Simulation summary

DFT-r2SCAN run on intermetallic LaAg2GaSn [P4/nmm] finished: Sn 5p electron count per atom (filled states) = 3.1, barycentre of the filled part of the Sn 5p band referenced to the Fermi energy = -2.39 eV